Simulation summary

Calculations on Co2Pd2Pt3 (C2/m, no. 12) with r2SCAN meta-GGA yield a site moments (Co) of 2.28 μB and a site moments (Pd) of 0.24 μB.

Calculations on Y2Ni3PtSi4 (P-4m2, no. 115) with r2SCAN meta-GGA yield a site moments (Pt) of 0.12 μB.

Calculations on CrV3S6 (P1, no. 1) with r2SCAN meta-GGA yield a site moments (Cr) of 2.83 μB.

With r2SCAN meta-GGA, we obtain for U3TiGe5 (P63/mcm, no. 193) a site moments (Ti) of -0.14 μB.

With r2SCAN meta-GGA, we obtain for KLi4Ag3Cl12 (Im-3, no. 204) a site moments (Ag) of 0.25 μB and a site moments (Cl) of 0.09 μB.

Calculations on BiCu3Ni4O12 (Im-3, no. 204) with r²SCAN+U yield a site moments (Ni) of 1.17 μB and a site moments (O) of -0.07 μB.

Calculations on Hg2CuTi-type Mn2NiAl with r2SCAN meta-GGA yield a site moments (Ni) of 0.23 μB.

Calculations on HfTaCo4 (F-43m, no. 216) with r2SCAN meta-GGA yield a site moments (Hf) of -0.16 μB, a site moments (Ta) of -0.11 μB and a site moments (Co) of 1.40 μB.

Calculations on VNi6Zn (P4/mmm, no. 123) with r2SCAN meta-GGA yield a site moments (V) of -0.21 μB.

Calculations on Sc2Mn3Si (P63/mmc) with r2SCAN meta-GGA yield a site moments (Sc) of -0.16 μB and a site moments (Si) of -0.04 μB.

Calculations on Sc6RuRh (I4/mmm, no. 139) with r2SCAN meta-GGA yield a site moments (Ru) of 0.11 μB and a site moments (Rh) of 0.16 μB.

Calculations on Sc5Sn (Cmmm, no. 65) with r2SCAN meta-GGA yield a site moments (Sn) of -0.06 μB.

Calculations on LaNi2Pd3 (P6/mmm, no. 191) with r2SCAN meta-GGA yield a site moments (La) of -0.07 μB, a site moments (Ni) of 0.57 μB and a site moments (Pd) of 0.16 μB.

Calculations on Li2CdNpF8 (I-4, no. 82) with r²SCAN+U yield a site moments (Np) of 2.62 μB.

With r²SCAN+rVV10, we obtain for K2PuBr6 (C2/m) a site moments (Pu) of 4.00 μB.

Calculations on Cr(SeO3)2 (P21/c, no. 14) with r²SCAN+U yield a site moments (Cr) of 1.75 μB.

Calculations on Ba3YIr2O9 (P63/mmc, no. 194) with r2SCAN meta-GGA yield a site moments (Ir) of 0.17 μB.

Calculations on AgBiCuO4 (Imma, no. 74) with r²SCAN+U yield a site moments (Cu) of 0.67 μB.

Calculations on CeAuSi (P-6m2, no. 187) with r2SCAN meta-GGA yield a site moments (Ce) of 1.01 μB.

With r²SCAN+U, we obtain for Cs2CrIF6 (I4/mmm, no. 139) a site moments (Cr) of 2.37 μB.

Calculations on K3PuBr7 (Cm, no. 8) with r²SCAN+rVV10 yield a site moments (Pu) of 4.07 μB.

Calculations on 2H-NbSe2 (P63/mmc, no. 194) with r²SCAN+rVV10 yield a site moments (Nb) of 0.52 μB.

With r2SCAN meta-GGA, we obtain for LiMnNpS4 (C2/c, no. 15) a site moments (Mn) of 3.77 μB and a site moments (Np) of 2.94 μB.

With r2SCAN meta-GGA, we obtain for NiPd6Pt2 (C2/m, no. 12) a site moments (Ni) of 1.25 μB and a site moments (Pt) of 0.30 μB.

With r2SCAN meta-GGA, we obtain for NaAg(CO3)2 (R-3, no. 148) a site moments (Ag) of 0.72 μB and a site moments (O) of 0.15 μB.

Calculations on RbKEu2Bi2 (P4mm, no. 99) with r²SCAN+rVV10 yield a site moments (Eu) of 6.93 μB.

With r2SCAN meta-GGA, we obtain for Ca2RhO3 (Immm) a site moments (Rh) of 0.61 μB.

Calculations on MgRhAs (P4/nmm, no. 129) with r2SCAN meta-GGA yield a site moments (Rh) of 0.18 μB.

With r2SCAN meta-GGA, we obtain for Sc6AuBi2 (P-62m) a site moments (Au) of 0.09 μB and a site moments (Bi) of -0.05 μB.

With r²SCAN+rVV10, we obtain for Li2SrPuCl8 (P2/m, no. 10) a site moments (Pu) of 3.87 μB.

With r2SCAN meta-GGA, we obtain for VMn3Ir12 (P4/mmm, no. 123) a site moments (V) of 0.18 μB.

Calculations on FePd5Cu2 (Fmm2, no. 42) with r2SCAN meta-GGA yield a site moments (Fe) of 3.53 μB.